Computed values

| Crystal | Space group | Method | Total EPC strength |
|---|---|---|---|
| LiPtBe₂ | Fm3̄m, #225 | linear response in PBEsol | 0.59 |
| W₃Be₂B₂ | Immm, #71 | linear response in PBEsol | 0.41 |
| NiAs-type ScTe | P63/mmc | linear response in PBEsol | 0.37 |
| Li₇Tl | Fm3̄m, #225 | linear response in r2SCAN | 0.51 |
| CaBeSi | P6̄m2, #187 | linear response in PBEsol | 0.38 |
| Re2AlSi | P4mm | linear response in PBEsol | 0.45 |
| LuCd₂ | P6/mmm, #191 | linear response in PBEsol | 0.41 |
| Zr4Ni4Pb3Bi | P-43m | linear response in PBEsol | 0.14 |